Calculations on K2PdCl4 (P4/mmm) (temp. 300 K) with r2SCAN+rVV10 yield a cubic force at classical thermal amplitudes (% of harmonic) of 24, a Γ_4ph as a percentage of Γ_total for heat-carrying phonons of 13 and a Wigner coherence term as a percentage of total κ_L of 12. Calculations on Ca3LaPd2 (Pmc21) with r2SCAN meta-GGA yield a CIE 1976 lightness of 78, an a* coordinate in CIELAB color space of 5, a yellowness (b*) of 16 and a C* value in CIELAB color space of 17. With r2SCAN+rVV10, we obtain for Sc6Bi2Sb3Te (C2/m) a formation energy of -1.09 eV per atom. With r2SCAN meta-GGA, we obtain for Dy10GeSi9O34 (Cm) (remark: 4f levels left out) a calculated bandgap of 4.80 eV. Calculations on PbVF6 (R-3m) with SevenNet-l3i5 (machine-learned potential) yield an average volume per atom of 13.7 Å^3/atom. With BLYP, we obtain for Pt2PdSi4 (R-3m) an average DOS within approximately ±0.4 eV of the Fermi level of 0.322 states/eV per atom. With r2SCAN meta-GGA, we obtain for Li3CeU2S6 (C2/m) an average volume per atom of 21.8 Å^3/atom. With r2SCAN meta-GGA, we obtain for Ba2CaPt2 (Immm) a reflectivity at 450 nm of 39 %, a reflectivity at 550 nm of 37 %, a reflectivity at 633 nm of 43 % and a reflectivity at 650 nm of 44 %. Calculations on Y6Zn5Al (Cmmm) with r2SCAN meta-GGA yield a stiffness coefficient c11 of 123 GPa, a stiffness coefficient c12 of 19.8 GPa, a stiffness coefficient c13 of 49.1 GPa, a stiffness coefficient c22 of 129 GPa, a stiffness coefficient c23 of 48.3 GPa and a stiffness coefficient c33 of 101 GPa. Calculations on Fe5NiGa2 (I4/mmm) (-2% biaxial strain in the (100) plane) with r2SCAN meta-GGA (remark: without LO-TO splitting) yield a highest-frequency Γ mode without LO–TO splitting of 332 cm^-1. Calculations on the N_O defect in yavapaiite-type BaGe(PO4)2 (C2/m) (Wyckoff 8j, x = 0.02, y = 0.25, z = 0.32) with r2SCAN with HSE06 band edges (remark: further charges may be stable) yield an unpaired electron number in the q = 0 state of 1 and an unpaired electron number in the q = -1 state of 0.00. With r2SCAN meta-GGA, we obtain for Sr2Pd3Ga (P6_3/mmc) a magnitude of the Pd quadrupole coupling constant of 158 MHz, a highest NQR transition frequency for Pd of 46.7 MHz, an EFG V_zz (Ga) of -3.72 ×10²¹ V/m², a Ga-site field-gradient asymmetry parameter of 0.00, a magnitude of the Ga quadrupole coupling constant of 15.4 MHz and a highest NQR transition frequency for Ga of 7.69 MHz. With r2SCAN meta-GGA, we obtain for DyNiSb2 (P4/nmm) a hyperbolic bandwidth of 0.00 eV and an interband ε_2 averaged over 800–2500 nm of 38. With r2SCAN+rVV10, we obtain for the (110) surface of Rb3BiSe3 (P2_13) (Se-terminated, with Rb beneath, from the bulk band edges) an E_vac − E_CBM of 2.63 eV. With r2SCAN meta-GGA, we obtain for Sr2Ca(BO3)2 (C2/m) a mean Bader charge on strontium atoms of 1.64 e, a mean Bader charge on calcium atoms of 1.59 e, a mean Bader charge on boron atoms of 2.39 e and a mean Bader charge on oxygen atoms of -1.61 e. With r2SCAN meta-GGA, we obtain for Cr3CoB3 (Cmcm) (remark: metallic, and in good metals electrons carry most of the heat) a Pugh's ratio B/G of 1.16, a longitudinal sound velocity of 8.37 km/s, a transverse elastic wave velocity v_t of 5.30 km/s, a Debye velocity of 5.83 km/s, a T_Debye of 845 K and a κ_L,min of 2.5 W m⁻¹ K⁻¹. With r2SCAN meta-GGA, we obtain for V4InGaC2 (P-6m2) a volume-normalized absorption cross section of a small nanosphere in water (400–700 nm) of 12 μm²/μm³ and a volume-normalized absorption cross section of a small nanosphere in water (700–1350 nm) of 5.4 μm²/μm³. With r2SCAN+rVV10 with HSE06 band edges, we obtain for the tetragonal Nb3B2(100)/tetragonal BaAu2O4(101) contact (remark: this method failed a lab check: a barrier's change between two metals on one substrate) a Schottky barrier height for electrons of 1.48 eV and a Schottky barrier height for holes of 1.53 eV. With r2SCAN meta-GGA, we obtain for Y4MgSe5 (I4/m) a plasma energy ħω_p of 3.79 eV, a root mean square (RMS) electron velocity on the Fermi surface of 5.65 ×10⁵ m/s, a resistivity–mean free path product (ρλ) of 21.3 ×10⁻¹⁶ Ω m², a minimum unscreened plasma frequency of 3.22 eV, an ω_p,max of 4.74 eV and a ρ × λ (best axis) of 14.8 ×10⁻¹⁶ Ω m². Calculations on V4O5 (I4/m) (element: Li) with r2SCAN meta-GGA yield an avg. E_bind per interstitial Li atom of 1.43 eV, a mean lithium intercalation potential of 1.43 V, a volume increase of the Li-filled structure relative to the unfilled host of 3.8 %, a decomposition energy after filling with lithium (negative if stable) of 9 meV/atom and a largest strain induced by full lithium uptake of 1.9 %. With r2SCAN+rVV10, we obtain for C8H7FO2 (P2_1/c) an average volume per atom of 9.3 Å^3/atom. Calculations on Lu5Y3O12 (I2_12_12_1) with r2SCAN meta-GGA yield an α_e of 1.78, a conduction-band polaron binding energy of 129 meV, an electron polaron mass of 0.68 m0, a Fröhlich α (holes) of 5.41, a polaron binding energy for holes of 416 meV and an averaged LO-phonon energy E_LO of 71 meV. With r2SCAN meta-GGA, we obtain for Sc4Ti2Si3C3 (C2/c) an average volume per atom of 15.1 Å^3/atom. With r2SCAN meta-GGA, we obtain for BaGa (Pnma) a plasma energy ħω_p of 2.04 eV, a root mean square (RMS) electron velocity on the Fermi surface of 3.70 ×10⁵ m/s, a resistivity–mean free path product (ρλ) of 46.2 ×10⁻¹⁶ Ω m², a minimum unscreened plasma frequency of 1.43 eV, an ω_p,max of 2.70 eV and a ρ × λ (best axis) of 29.6 ×10⁻¹⁶ Ω m².